Task: estimate the r2SCAN+rVV10 result for Gd2SiBr2 (space group P-3m1).
Answer: E(VB) − E(VB−1) in the spin channel of the valence-band maximum 0.00 eV

Q: What does r2SCAN+U+rVV10 give for NH4FeCl4 (space group I4_1/a, No. 88)?
A: The E(VB) − E(VB−1) in the spin channel of the valence-band maximum is 0.00 eV.

Task: estimate the r²SCAN result for BaAg(SeO3)2 (space group C2/c, No. 15).
Answer: E(VB) − E(VB−1) in the spin channel of the valence-band maximum 0.00 eV

Q: What does r²SCAN give for K2NaRuF6 (space group P21/c)?
A: The E(VB) − E(VB−1) in the spin channel of the valence-band maximum is 0.00 eV.

Task: estimate the r2SCAN+rVV10 result for MnAl2Te4 (space group I-42m).
Answer: E(VB) − E(VB−1) in the spin channel of the valence-band maximum 0.01 eV

Q: What does r2SCAN+U give for CsCeZn2Br8 (space group R-3)?
A: The E(VB) − E(VB−1) in the spin channel of the valence-band maximum is 0.30 eV and the energy distance to the opposite-spin VBM is 0.30 eV.

Task: estimate the r2SCAN+U result for WO(PO4) (space group Fddd).
Answer: E(VB) − E(VB−1) in the spin channel of the valence-band maximum 0.27 eV

Q: What does r2SCAN+U give for BiCrO3 (space group R3m)?
A: The E(VB) − E(VB−1) in the spin channel of the valence-band maximum is 0.11 eV.

Q: What does r2SCAN+rVV10 give for ordered K1.5Na0.5NpTe3 (space group C2/m, No. 12)?
A: The E(VB) − E(VB−1) in the spin channel of the valence-band maximum is 0.00 eV.

Q: What does r²SCAN give for Rb4PuO5 (space group I4, No. 79)?
A: The E(VB) − E(VB−1) in the spin channel of the valence-band maximum is 0.88 eV.

Task: estimate the r²SCAN result for Li2Nb(PO4)2 (space group Pnnm, No. 58).
Answer: E(VB) − E(VB−1) in the spin channel of the valence-band maximum 0.00 eV

Q: What does r²SCAN give for Ca6Rh5O15 (space group R32, No. 155)?
A: The E(VB) − E(VB−1) in the spin channel of the valence-band maximum is 0.15 eV.